Calculations on ZnBeS2 in Pmc21 with r2SCAN meta-GGA yield a calculated nonpolar reference bandgap of 3.55 eV.

Calculations on orthorhombic ε-gallium sesquioxide with r2SCAN meta-GGA yield a calculated nonpolar reference bandgap of 3.04 eV.